First-principles data

Formula & Symmetry & Case & Functional & Surface semilocal electron affinity [eV] & Surface semilocal ionisation energy [eV] & lab value \\
\hline
rock-salt AlN & - & (100) facet & r²SCAN & -0.72 & 4.80 & AlN (P63mc): surface ionisation energy = 9.5 eV (air-exposed epitaxial film, unchanged after sputter and anneal, synchrotron ARUPS); AlN (wurtzite, P63mc): surface electron affinity = 1.9 eV (298 K) \\
ordered CdTe$_{0.5}$Se$_{0.5}$ & P$\bar{4}$m2, no. 115 & (112) facet & r²SCAN+rVV10 & 4.65 & 5.63 & - \\